Crystal; Symmetry; Functional; Result
Y8GaTe4Se3; R-3m; r²SCAN+rVV10; density of states at the Fermi energy including spin-orbit interaction 0.29 per eV per atom
Hf2Ni2Bi; P4/mbm; r2SCAN; density of states at the Fermi energy including spin-orbit interaction 0.34 per eV per atom
Nb12Rh3Ir; Pmmm; r2SCAN; "density of states at the Fermi energy including spin-orbit interaction 0.56 per eV per atom; cohesive energy with SOC 6.51 eV per atom"
SrIr6SiAs3; P-6m2; r2SCAN; density of states at the Fermi energy including spin-orbit interaction 0.39 per eV per atom
V2PtC; R-3m; r2SCAN; "density of states at the Fermi energy including spin-orbit interaction 0.58 per eV per atom; cohesive energy with SOC 6.13 eV per atom"
ZrTaCr; Imma; r2SCAN; "density of states at the Fermi energy including spin-orbit interaction 1.04 per eV per atom; cohesive energy with SOC 5.46 eV per atom"
Pd4PtAg5; P-1; r2SCAN; density of states at the Fermi energy including spin-orbit interaction 0.50 per eV per atom
Ba2Ir2Ga5; P4/mmm; r2SCAN; density of states at the Fermi energy including spin-orbit interaction 0.56 per eV per atom
Ta2VRh5; Pbam; r2SCAN; "density of states at the Fermi energy including spin-orbit interaction 0.47 per eV per atom; cohesive energy with SOC 6.32 eV per atom"
Rb2HgPtBr6; Fm-3m; r²SCAN+rVV10; density of states at the Fermi energy including spin-orbit interaction 0.04 per eV per atom
Hf2Nb3Ge4; P21/c; r2SCAN; density of states at the Fermi energy including spin-orbit interaction 0.35 per eV per atom
Sc5MnIr6; Immm; r2SCAN; "density of states at the Fermi energy including spin-orbit interaction 0.24 per eV per atom; cohesive energy with SOC 6.11 eV per atom"